| crystal | symmetry | method | result |
|---|---|---|---|
| tetragonal NaRbAu2 intermetallic | P4/mmm | LDA | cell volume 97.03 Å³; number of formula units Z 1 |
| rhombohedral elemental antimony | - | PBEsol | unit cell volume (hexagonal axes) 179.2 Å³; number of atoms in the cell 6; volume per atom 29.86 Å³ |
| cubic Sr3InO (strontium indium oxide) | Pm-3m | PBEsol | unit-cell volume (Z = 1) 136.7 Å³; volume per atom 27.33 Å³ |
| tetragonal CsIO4 | I41/amd | SG4 | unit cell volume 550.9 Å³; number of formula units Z 4; volume per atom 22.96 Å³ |
| A-type yttrium sesquioxide | - | r2SCAN | unit cell volume (Z = 1) 67.65 Å³; volume per atom 13.53 Å³ |
| LaPO4 | P6222 | r2SCAN | unit cell volume (Z = 3) 293.4 Å³; volume per atom 16.30 Å³ |
| α-KHF2 | I4/mcm | r2SCAN | cell volume 212.2 Å³; number of atoms in the cell 16; volume per atom 13.26 Å³ |
| trigonal Ba3SrTa2O9 (barium strontium tantalum oxide) | P-3m1 | LDA | conventional cell volume 223.4 Å³; number of formula units Z 1; volume per atom 14.89 Å³ |
| PtK2 | Fm-3m | LDA | conventional cell volume 381.9 Å³; number of formula units Z 4 |
| monoclinic Ag2MnSSe3Si | Cm | MACE-MPA-0 (machine-learned potential) | unit cell volume 393.0 Å³; number of atoms in the cell 16 |
| TiBiSc2O6 | R3 | PBEsol | unit-cell volume (hexagonal axes) 368.1 Å³; number of atoms in the cell 30 |
| Li3TlI4 | I-42m | HSEsol | conventional cell volume (Z = 2) 523.8 Å³; volume per atom 32.74 Å³ |
| cubic Mn4Co8Zn3In intermetallic | Pm-3m | MACE-MPA-0 (machine-learned potential) | cell volume 197.0 Å³; number of atoms in the cell 16 |
| tetragonal C3Ge | P-4m2 | PET-MAD-S 1.6 (machine-learned potential) | volume of the conventional unit cell 34.27 Å³; number of atoms in the cell 4 |
| tetragonal K3PtH5 (potassium platinum hydride) | P4/mbm | r2SCAN | volume of the unit cell (18 atoms) 309.4 Å³; volume per atom 17.19 Å³ |
| TiMo3As8 | Pm | PBEsol | volume of the conventional unit cell (12 atoms) 196.3 Å³; volume per atom 16.36 Å³ |
| triclinic C2H6Cl3O2Ta | P-1 | r²SCAN+rVV10 | conventional cell volume 737.5 Å³; number of atoms in the cell 56 |
| orthorhombic Ca7Bi3O2 (calcium bismuth oxide) | Cmmm | r²SCAN+rVV10 | unit-cell volume (24 atoms) 588.7 Å³; volume per atom 24.53 Å³ |
| rhombohedral ScGaO3 (scandium gallium oxide) | R3c | PBE | unit cell volume (hexagonal axes) 330.6 Å³; number of atoms in the cell 30 |
| MgZnGa4N4 | P-3m1 | HSE06 | unit cell volume 116.5 Å³; number of formula units Z 1 |
| BaW4N6 | Pmm2 | r²SCAN+rVV10 | unit cell volume (22 atoms) 274.3 Å³ |
| tetragonal Ti2NbSi2 (titanium niobium silicide) | P4/mbm | OFR2 | conventional cell volume (Z = 2) 151.5 Å³; volume per atom 15.15 Å³ |
| cubic Mn2In2O7 (manganese indium oxide) | Fd-3m | r2SCAN | cell volume 917.8 Å³; number of atoms in the cell 88 |
| trigonal MgZnMo2P4 (magnesium zinc molybdenum phosphide) | P-3m1 | AM05 | unit cell volume 124.8 Å³; number of formula units Z 1 |